Simulation summary

Crystal  Symmetry  Case  Method  Remark  Result
Cu2ZnO4  R3m  neutral vacant O site (site 1 of 4), 28-site supercell  GAM  -  electronic DOS in a window of about ±0.4 eV centered on the Fermi energy 0.665 states/eV per atom
Sr2MgSO6  Fm-3m  -  SevenNet-0 (machine-learned potential)  -  frequency of the lowest Γ-point optical mode (negative values denote imaginary frequencies) 73.38 cm⁻¹
Rb2Cr2GeSe6  C2/m  -  r2SCAN+rVV10  -  hull distance 58 meV per atom; cohesive energy Ec 3.57 eV per atom; ρ_calc 4.76 g/cc
Sr2Y4Cu2Fe2O13  C2/c  -  HSE  -  computed electronic band gap 2.93 eV
Cs3Rb(TeO3)2  P-3m1  -  r2SCAN+rVV10  -  principal EFG component Vzz at the Rb site -2.84 ×10²¹ V/m²; rubidium electric field gradient (EFG) asymmetry parameter 0.00; magnitude of the Rb quadrupole coupling constant 9.15 MHz; highest pure quadrupole resonance frequency of rubidium 4.58 MHz; principal EFG component Vzz at the Te site -37.1 ×10²¹ V/m²; tellurium electric field gradient (EFG) asymmetry parameter 0.00
Ti3O3N2  Cm  Gd-for-Ti substitution, 2a (0.07, 0, 0.7)  HSE  4f levels left out  (+3/-1) thermodynamic transition level above the valence band edge 1.44 eV; (+3/-1) thermodynamic transition level below the conduction band edge 1.53 eV
PdInSn  Fmmm  -  r²SCAN  -  CIELAB lightness L* 85; a* value -2; CIELAB yellow-blue coordinate b* 1; C* 3
GaTaO4  C2/m  calculated at 600 K  r²SCAN  -  intragranular κ_lat along the a axis (grain size 100 nm) 2.2 W/m-K; κL along b in a single 100 nm grain 3.4 W/m-K; lattice thermal conductivity κL of an individual 100 nm crystallite along the c axis 2.7 W/m-K
TaCr4Al  F-43m  -  r²SCAN  -  Re(ε) at 633 nm -7.5; imaginary dielectric function ε2(633 nm) 36
aktashite (Cu6Hg3As4S12)  -  -  r²SCAN  -  hole effective mass in the ab plane 0.65 mₑ; mh* (∥ c) 1.3 mₑ
YFe3Ge2  P6_3/mmc  -  r²SCAN  -  CIELAB lightness L* 77; a* value 2; CIELAB yellow-blue coordinate b* 7; C* 7
film of CaHBr(001) (P4/nmm) on AgInSe2(103) (I-42d)  -  -  r2SCAN+rVV10  -  separation work 0.158 J/m^2; d_min (film–substrate) 3.26 angstrom; interface dipole Δ -0.174 eV
Co(VO)2(PO4)2  P2_1/c  -  r2SCAN+U and HSE06  -  band center of the strongest IR absorption 797 cm⁻¹; IIR of the strongest band 3521 km/mol; total infrared intensity 17653 km/mol; highest polar longitudinal optical phonon frequency 1235 cm⁻¹
SrMgAu5  I-4m2  -  r²SCAN  -  shortest Mg–Au bond length 2.71 angstrom; minimum Au–Au interatomic distance 2.83 angstrom; shortest Sr–Au bond length 3.11 angstrom
CsTlSiTe2S  C2/m  -  r2SCAN+rVV10  -  E_form -0.73 eV per atom
HgMoO4  P2/c  -  r²SCAN  -  computed electronic band gap 1.98 eV